| formula | symmetry | functional | computed band gap [eV] |
|---|---|---|---|
| CdSnBr$_6$ (cadmium tin bromide) | R$\bar{3}$ | PBEsol | 0.9 |